First-principles data

VCoAs in Pnma, orthorhombic
functional: r2SCAN
cell volume V (12 atoms): 154.4 Å³
volume per atom: 12.87 Å³

SBr2 in I-42d
functional: r2SCAN+D4
cell volume V: 746.2 Å³
number of atoms in the cell: 24